compound	symmetry	functional	remark	result
LaY2Fe	Pnma	r2SCAN	-	magnetic moment 0.00 μB per formula unit
CoRu5Sn6	C2/m, #12	BEEF-vdW	another spin order may be lower	total magnetic moment per formula unit 3.45 μB
GdNi4P2	P42/mnm	PBE+U	other calculations of this phase find no net moment	total magnetic moment 7.13 μB/formula unit
CuLi3Mo8O32Pr4	C2, #5	r2SCANh	4f moments left out	magnetic moment per formula unit 0.00 μB